Simulation summary

Within r2SCAN+SOC, V<sub>2</sub>Rh<sub>3</sub> [Immm] is found to have a volume of the unit cell (Z = 2) of 135.4 Å³ and a volume per atom of 13.54 Å³.
Within r2SCAN, ZnIrF7 [P-1] is found to have a volume of the unit cell (18 atoms) of 277.0 Å³ and a volume per atom of 15.39 Å³.